{"compound": "HfRhPdZn", "space_group": "I-4m2", "method": "r²SCAN", "real part of the relative permittivity at 633 nm": 1.6, "imaginary part of the dielectric constant at a wavelength of 633 nm": 18}
{"compound": "ordered LaSe₀.₂₅S₀.₇₅", "space_group": "Pm-3m, #221", "method": "r2SCAN+rVV10", "real part of the relative permittivity at 633 nm": -2.9, "imaginary part of the dielectric constant at a wavelength of 633 nm": 2.1}
{"compound": "Sc2MgSn2", "space_group": "P4/mbm", "method": "r²SCAN", "real part of the relative permittivity at 633 nm": 1.0, "imaginary part of the dielectric constant at a wavelength of 633 nm": 21}
{"compound": "ZrCoNi2", "space_group": "P4/mmm", "method": "r²SCAN", "real part of the relative permittivity at 633 nm": 22, "imaginary part of the dielectric constant at a wavelength of 633 nm": 50}
{"compound": "Hf1 Ru3 Sc2", "space_group": "P-3m1, #164", "method": "r²SCAN", "real part of the relative permittivity at 633 nm": 9.2, "imaginary part of the dielectric constant at a wavelength of 633 nm": 13}
{"compound": "Al3 C3 Mo2 V4", "space_group": "C2/c, #15", "method": "r²SCAN", "real part of the relative permittivity at 633 nm": 5.3, "imaginary part of the dielectric constant at a wavelength of 633 nm": 15}
{"compound": "WNi9Ga2", "space_group": "P4/mmm", "method": "r²SCAN", "real part of the relative permittivity at 633 nm": -8.5, "imaginary part of the dielectric constant at a wavelength of 633 nm": 31}
{"compound": "Ta6 W1", "space_group": "C2/m, #12", "method": "r²SCAN", "real part of the relative permittivity at 633 nm": -1.2, "imaginary part of the dielectric constant at a wavelength of 633 nm": 11}
{"compound": "La2 Th1", "space_group": "I4/mmm, #139", "method": "r²SCAN", "real part of the relative permittivity at 633 nm": -20, "imaginary part of the dielectric constant at a wavelength of 633 nm": 27}
{"compound": "Pt5 Sc1", "space_group": "Cmmm, #65", "method": "r²SCAN", "real part of the relative permittivity at 633 nm": -1.9, "imaginary part of the dielectric constant at a wavelength of 633 nm": 26}
{"compound": "Ag1 Ca1 Rh1", "space_group": "Imma, #74", "method": "r²SCAN", "real part of the relative permittivity at 633 nm": -3.2, "imaginary part of the dielectric constant at a wavelength of 633 nm": 17}
{"compound": "Nb1 Ni1 Ta1", "space_group": "Fddd, #70", "method": "r²SCAN", "real part of the relative permittivity at 633 nm": -2.7, "imaginary part of the dielectric constant at a wavelength of 633 nm": 25}